ScLaCdO4 (space group I4mm, No. 107) by SevenNet-l3i5 (machine-learned potential) → unit-cell volume (Z = 2) 212.5 Å³
HfNiAl (space group P-62m) by PBEsol → volume of the conventional unit cell (Z = 3) 136.8 Å³
LaCu2Zn2 (space group I4/mmm) by PET-OMAD-S (machine-learned potential) → cell volume V (Z = 2) 176.2 Å³
P4O6Se (space group P2_1/c, No. 14) by r²SCAN+rVV10 → unit-cell volume 702.7 Å³, number of atoms in the cell 44
AgV5C2 (space group Immm, No. 71) by HSE06 → unit cell volume 184.9 Å³, number of formula units Z 2
Al3CuP2S2 (space group P-4m2, No. 115) by PET-OMat-S (machine-learned potential) → unit cell volume 158.1 Å³, number of atoms in the cell 8
LiAlTe2 (space group Cc) by r²SCAN+rVV10 → conventional cell volume 1427 Å³, number of atoms in the cell 48, volume per atom 29.72 Å³
Al2ZnSiN4 (space group Pm, No. 6) by HSE06 → unit-cell volume (8 atoms) 82.99 Å³
ZnCu2CdSc4 (space group R-3m, No. 166) by LDA → unit cell volume (hexagonal axes) 412.6 Å³, number of formula units Z 3
ScCe2Na3Se6 (space group C2/m, No. 12) by r²SCAN+rVV10 → unit cell volume 620.2 Å³, number of formula units Z 2
MoZnTeO6 (space group P2_12_12, No. 18) by r2SCAN → volume of the conventional unit cell 238.0 Å³, number of atoms in the cell 18, volume per atom 13.22 Å³
hexagonal close-packed metallic lithium by PBEsol → cell volume V 40.45 Å³, number of atoms in the cell 2, volume per atom 20.23 Å³
Ni4Al3 (space group I4/mmm, No. 139) by HSE06 → unit cell volume (14 atoms) 167.0 Å³
SnNaP (space group P6_3mc, No. 186) by r²SCAN+rVV10 → unit cell volume 150.9 Å³, number of atoms in the cell 6
Sn2AuCuSb2 (space group P-4m2, No. 115) by AM05 → unit cell volume 143.8 Å³, number of atoms in the cell 6
Ta4CN3H3 (space group P-6m2, No. 187) by r2SCAN → conventional cell volume 95.15 Å³, number of atoms in the cell 11
inverse Heusler CoFe2Ge by PBEsol → unit cell volume (16 atoms) 180.4 Å³, volume per atom 11.27 Å³
Ni12LaB6 (space group Cmc2_1, No. 36) by PBE → unit cell volume 791.9 Å³, number of formula units Z 4, volume per atom 10.42 Å³
Pt4Co3W2 (space group C2/m, No. 12) by r2SCAN → unit cell volume (18 atoms) 249.5 Å³
ordered Pb3Ge1.5Si2.5 (space group R3m, No. 160) by PBEsol → volume of the unit cell (hexagonal axes) 1197 Å³, number of atoms in the cell 42, volume per atom 28.50 Å³
NiPt3GeSi3 (space group Pm, No. 6) by PET-OMat-S (machine-learned potential) → cell volume V 119.7 Å³, number of formula units Z 1, volume per atom 14.96 Å³
LiAg6Au (space group Fm-3m) by r2SCAN → volume of the conventional unit cell 544.3 Å³, number of atoms in the cell 32, volume per atom 17.01 Å³
Cu3Au-type PtCu3 by EAM (force field) → unit cell volume 47.19 Å³, number of atoms in the cell 4, volume per atom 11.80 Å³
zinc telluride (space group P3m1, No. 156) by SevenNet-l3i5 (machine-learned potential) → unit cell volume 473.7 Å³, number of atoms in the cell 16
PdZr2Si2 (space group Immm, No. 71) by PBEsol → unit cell volume 166.4 Å³, number of atoms in the cell 10
SnGeSiN4 (space group Pm) by PBE → volume of the unit cell 185.9 Å³, number of atoms in the cell 14
ordered PtS0.75SeTe0.25 (space group Pm, No. 6) by rev-vdW-DF2 → volume of the conventional unit cell 258.1 Å³, number of atoms in the cell 12, volume per atom 21.51 Å³
Ni3CoLa2P4 (space group P-4m2, No. 115) by r2SCAN → conventional cell volume (10 atoms) 154.4 Å³, volume per atom 15.44 Å³
Ga3Ag4Mg4 (space group C2/m, No. 12) by r2SCAN → cell volume 394.0 Å³, number of atoms in the cell 22, volume per atom 17.91 Å³
Ag5Cu (space group P-62m, No. 189) by r2SCAN → unit cell volume 98.46 Å³, number of formula units Z 1, volume per atom 16.41 Å³
CdPd2Y3 (space group P4/mmm, No. 123) by SevenNet-0 (machine-learned potential) → conventional cell volume (Z = 1) 140.3 Å³, volume per atom 23.38 Å³
copper silver sulfide (space group Pnma, No. 62) by r2SCAN → unit cell volume (Z = 4) 213.5 Å³, volume per atom 17.79 Å³